First-principles data

At the DFT (r2SCAN) level, Mo in I4/mmm shows a unit cell volume (2 atoms) of 32.01 Å³.
According to DFT (PBEsol), Sn2GeSTe2 in P3m1 has a unit cell volume (Z = 1) of 160.8 Å³.
At the r²SCAN+rVV10 level, Fe2OBr2F in P-1 shows a unit cell volume of 251.6 Å³ and a number of formula units Z of 2.
According to OFR2, Ta4NbN5 in P-6m2 has a unit cell volume of 107.5 Å³, a number of formula units Z of 1 and a volume per atom of 10.75 Å³.